Formula; Space group; Theory; Direct-transition absorption onset at α = 1 × 10⁴ cm⁻¹ [eV]; Theoretical E_onset − Eg [eV]; Direct-transition absorption onset at α = 10 × 10⁴ cm⁻¹ [eV]; α_dir(589 nm) [per μm]; Ideal PCE at 0.5 μm absorber thickness (direct transitions only) [%]
monoclinic KNi2(SeO4)2(OH)·H2O; No. 8; r2SCAN+U shifted to the HSE06 gap; 5.21; 0.52; 6.19; 0.00; 0.0
AgBiMo4O14; I4; r2SCAN shifted to the HSE06 gap; 4.27; 0.27; 4.63; 0.00; 0.0
monoclinic KYMgS3; No. 11; r2SCAN+rVV10 shifted to the HSE06 gap; 4.19; 0.44; 4.47; 0.00; 0.0
Li2Ni3F8; C2/m; r2SCAN+U shifted to the HSE06 gap; 6.43; 0.37; 6.93; 0.00; 0.0
monoclinic CoTi(SO4)3; No. 9; r2SCAN+U shifted to the HSE06 gap; 3.05; 0.05; 4.04; 0.00; 3.3
monoclinic SrSi(AsO4)2; No. 12; r2SCAN shifted to the HSE06 gap; 5.88; 0.32; 6.99; 0.00; 0.0
orthorhombic PbBrCl; No. 62; r2SCAN shifted to the HSE06 gap + SOC; 3.88; 0.23; 3.91; 0.00; 0.1
orthorhombic RbNaCaCl4; No. 74; r2SCAN+rVV10 shifted to the HSE06 gap; 6.25; 0.16; 7.20; 0.00; 0.0
monoclinic CsCrP2Se3S4; No. 5; r2SCAN+rVV10 shifted to the HSE06 gap; 2.83; 0.08; 3.22; 0.00; 6.4
orthorhombic CsNa2LiF4; No. 63; r2SCAN shifted to the HSE06 gap; 8.32; 0.08; 8.98; 0.00; 0.0
Na2HF; R-3m; r2SCAN shifted to the HSE06 gap; 6.23; 1.45; 6.27; 0.00; 0.0
orthorhombic K3WOS3Cl; No. 29; r2SCAN+rVV10 shifted to the HSE06 gap; 3.51; 0.10; 3.65; 0.00; 1.3
Li2Sn(OH)6·2H2O; P21/c; r2SCAN shifted to the HSE06 gap; 6.37; 0.27; 7.00; 0.00; 0.0
triclinic C20H14ClNO3; No. 2; r2SCAN+rVV10 shifted to the HSE06 gap; 3.39; 0.01; 3.40; 0.00; 1.7
monoclinic C10H8CdN6Se2; No. 14; r2SCAN+rVV10 shifted to the HSE06 gap; 3.89; 0.29; 4.67; 0.00; 0.2
rhombohedral CsBa2Zn2F9; No. 160; r2SCAN shifted to the HSE06 gap; 8.26; 0.83; 9.03; 0.00; 0.0